Simulation summary

Task: estimate the PBEsol result for MgAg2SnS4 (P-42m).
Answer: volume of the unit cell 185.5 Å³, number of atoms in the cell 8 and volume per atom 23.19 Å³

Task: estimate the r²SCAN+rVV10 result for C16H12Cl2O4 (P-1).
Answer: volume of the unit cell (68 atoms) 715.4 Å³

Q: What does LDA give for V5CN4 (R-3m)?
A: The volume of the unit cell (hexagonal axes, 30 atoms) is 250.4 Å³ and the volume per atom is 8.348 Å³.

Task: estimate the PET-OMat-S (machine-learned potential) result for ZnAlGaSeTe3 (P1).
Answer: volume of the unit cell (7 atoms) 210.3 Å³

Q: What does HSE06 give for CuMg2NiO4 (Imma)?
A: The volume of the unit cell is 299.2 Å³ and the number of atoms in the cell is 32.

Q: What does PBEsol give for MnSn6 (Cmcm)?
A: The volume of the unit cell (Z = 4) is 676.7 Å³.

Q: What does MACE-MPA-0 (machine-learned potential) give for MgZnO2 (P3m1)?
A: The volume of the unit cell is 147.2 Å³ and the number of formula units Z is 3.

Task: estimate the r2SCAN result for Na2Ge2S5 (Cmcm).
Answer: volume of the unit cell (Z = 8) 1765 Å³

Task: estimate the PBEsol result for Pb2ZnSSe2 (P3m1).
Answer: volume of the unit cell 359.5 Å³, number of formula units Z 2 and volume per atom 29.96 Å³

Task: estimate the PBE result for TmFe2Al (Pnma).
Answer: volume of the unit cell 266.2 Å³, number of formula units Z 4 and volume per atom 16.64 Å³

Task: estimate the r2SCAN result for Li2RuTaO6 (Pc).
Answer: volume of the unit cell (20 atoms) 201.8 Å³

Q: What does HSE06 give for Mg2Hg2TeSe3 (Cm)?
A: The volume of the unit cell is 470.6 Å³, the number of atoms in the cell is 16 and the volume per atom is 29.42 Å³.

Task: estimate the PBEsol result for SnGe2Si7 (R3m).
Answer: volume of the unit cell (hexagonal axes) 654.2 Å³ and number of atoms in the cell 30

Q: What does GFN1-xTB (tight binding) give for SiGe2C (P-4m2)?
A: The volume of the unit cell (4 atoms) is 71.83 Å³.

Task: estimate the r2SCAN result for LaPtSn (P-62m).
Answer: volume of the unit cell (Z = 3) 215.3 Å³

Task: estimate the r2SCAN result for SrLaZn2Si2 (P-3m1).
Answer: volume of the unit cell (Z = 1) 139.1 Å³

Q: What does r2SCAN give for Y2MnNi4As3 (P-4m2)?
A: The volume of the unit cell (10 atoms) is 156.7 Å³.

Task: estimate the r2SCAN result for CaTmAu2 (Fm-3m).
Answer: volume of the unit cell 356.5 Å³ and number of atoms in the cell 16

Q: What does r2SCAN give for ScRh3Sn2 (P6mm)?
A: The volume of the unit cell (Z = 1) is 114.8 Å³.

Q: What does PBEsol+D3(BJ) give for GaS (R-3m)?
A: The volume of the unit cell (hexagonal axes, Z = 6) is 248.0 Å³.

Task: estimate the r2SCAN result for Sc2NbC2 (R-3m).
Answer: volume of the unit cell (hexagonal axes, Z = 3) 221.0 Å³ and volume per atom 14.73 Å³

Task: estimate the SevenNet-0 (machine-learned potential) result for WMoRu5Ag (Amm2).
Answer: volume of the unit cell (Z = 2) 242.4 Å³

Task: estimate the r2SCAN result for orthorhombic-I HfO2.
Answer: volume of the unit cell (Z = 8) 265.2 Å³

Task: estimate the LDA result for GaBNP (P-6m2).
Answer: volume of the unit cell (Z = 1) 58.70 Å³